First-principles data

Formula, Space group, Functional, Mean Bader effective charge QB of Zn [e], Mean Bader effective charge QB of Ir [e], Mean Bader effective charge QB of Sb [e], Mean Bader effective charge QB of O [e]
ZnIrSbO6, P42nm, r2SCAN, 1.44, 2.13, 3.02, -1.10